At the DFT (r2SCAN) level, iron thiogallate (FeGa2S4) (I-42m) shows a S_vib(50 K) of 17.5 J/(mol K), a S_vib(100 K) of 58.1 J/(mol K), a S_vib(200 K) of 135.8 J/(mol K), a S_vib(298 K) of 193.9 J/(mol K), a S_vib(600 K) of 308.7 J/(mol K) and a S_vib(1000 K) of 396.2 J/(mol K).